We ran r2SCAN on Ti3Ni2 (Pmmm, No. 47) and found that its average QTAIM atomic volume of Ti is 12.3 Å³ and its average QTAIM atomic volume of Ni is 16.8 Å³. We ran r2SCAN on Cs2Ti6O13 (C2/m) and found that its average QTAIM atomic volume of Cs is 31.1 Å³, its average QTAIM atomic volume of Ti is 7.1 Å³ and its average QTAIM atomic volume of O is 13.6 Å³. We ran r2SCAN on VNi6Rh2 (C2/m) and found that its average QTAIM atomic volume of V is 8.9 Å³, its average QTAIM atomic volume of Ni is 10.9 Å³ and its average QTAIM atomic volume of Rh is 14.9 Å³. We ran r2SCAN on antipolar orthorhombic zirconium dioxide and found that its average QTAIM atomic volume of Zr is 10.0 Å³ and its average QTAIM atomic volume of O is 12.7 Å³. When BaMnAgAs2 (I-4m2) is calculated with r2SCAN, the average QTAIM atomic volume of Ba is 27.5 Å³, the average QTAIM atomic volume of Mn is 14.3 Å³, the average QTAIM atomic volume of Ag is 20.3 Å³ and the average QTAIM atomic volume of As is 28.5 Å³. We ran r²SCAN+rVV10 on C18H16N2O (P-1, No. 2) and found that its average QTAIM atomic volume of C is 9.8 Å³, its average QTAIM atomic volume of H is 6.2 Å³, its average QTAIM atomic volume of O is 16.6 Å³ and its average QTAIM atomic volume of N is 15.9 Å³. We ran r2SCAN on Ni5Rh2Pt2 (C2/m, No. 12) and found that its average QTAIM atomic volume of Ni is 10.4 Å³, its average QTAIM atomic volume of Rh is 14.1 Å³ and its average QTAIM atomic volume of Pt is 16.4 Å³. We ran r²SCAN+rVV10 on Tl3LaNp2S6 (C2/m) and found that its average QTAIM atomic volume of Tl is 30.7 Å³, its average QTAIM atomic volume of La is 21.2 Å³, its average QTAIM atomic volume of Np is 21.1 Å³ and its average QTAIM atomic volume of S is 29.4 Å³. We ran r2SCAN on Li2LaTa2O7 (I4/mmm, No. 139) and found that its average QTAIM atomic volume of Li is 3.3 Å³, its average QTAIM atomic volume of La is 17.5 Å³, its average QTAIM atomic volume of Ta is 9.6 Å³ and its average QTAIM atomic volume of O is 14.4 Å³. We ran r2SCAN on Y6NiRu5 (Cmmm, No. 65) and found that its average QTAIM atomic volume of Y is 14.5 Å³, its average QTAIM atomic volume of Ni is 21.0 Å³ and its average QTAIM atomic volume of Ru is 25.1 Å³. We ran r²SCAN+rVV10 on NH4Li(H2PO4)2 (P21/c) and found that its average QTAIM atomic volume of Li is 3.0 Å³, its average QTAIM atomic volume of P is 2.8 Å³, its average QTAIM atomic volume of O is 17.0 Å³, its average QTAIM atomic volume of N is 15.2 Å³ and its average QTAIM atomic volume of H is 2.0 Å³. When KTaCl2F4 (P4_2/mcm, No. 132) is calculated with r2SCAN, the average QTAIM atomic volume of K is 21.4 Å³, the average QTAIM atomic volume of Ta is 9.3 Å³, the average QTAIM atomic volume of Cl is 31.3 Å³ and the average QTAIM atomic volume of F is 17.2 Å³. When Y3Mg3Rh2Pt (P-62m, No. 189) is calculated with r2SCAN, the average QTAIM atomic volume of Y is 16.6 Å³, the average QTAIM atomic volume of Mg is 7.1 Å³, the average QTAIM atomic volume of Rh is 36.8 Å³ and the average QTAIM atomic volume of Pt is 42.2 Å³. We ran r2SCAN on La2H2TeSe (P-3m1) and found that its average QTAIM atomic volume of La is 21.1 Å³, its average QTAIM atomic volume of H is 8.9 Å³, its average QTAIM atomic volume of Te is 37.4 Å³ and its average QTAIM atomic volume of Se is 30.9 Å³. When CuGaF5 (Immm, No. 71) is calculated with r²SCAN+U, the average QTAIM atomic volume of Cu is 9.7 Å³, the average QTAIM atomic volume of Ga is 6.2 Å³ and the average QTAIM atomic volume of F is 14.0 Å³. When Ba4IrAg (C2/c, No. 15) is calculated with r2SCAN, the average QTAIM atomic volume of Ba is 35.8 Å³, the average QTAIM atomic volume of Ir is 48.7 Å³ and the average QTAIM atomic volume of Ag is 51.9 Å³.